DFT results

rVV10 gives MgSnO2 (Pmm2) a conventional cell volume (12 atoms) of 213.8 Å³.

HSE06 predicts that Cd4SeSPo2 (I-4) has a unit cell volume of 517.6 Å³ and a number of formula units Z of 2.

PET-OMAD-S (machine-learned potential) gives hcp lithium a unit cell volume (2 atoms) of 40.51 Å³.

PET-OMAD-S+D3(BJ) (machine-learned potential) gives Ga2Al4As3Sb3 (P3m1) a volume of the unit cell (Z = 1) of 300.9 Å³.

r2SCAN+rVV10 gives Cs4RbBiNbO3 (P2_1/c) a unit cell volume of 1473 Å³ and a number of atoms in the cell of 40.

r2SCAN gives AgIrS2 (R3m) a volume of the conventional unit cell (hexagonal axes, 12 atoms) of 222.0 Å³.

r2SCAN+D3(BJ)-ATM gives Sr6Te2S3Se (C2) a unit cell volume of 743.5 Å³, a number of formula units Z of 2 and a volume per atom of 30.98 Å³.

HSE06 gives Ca2CrO4 (Pbam) a unit-cell volume (Z = 2) of 163.8 Å³.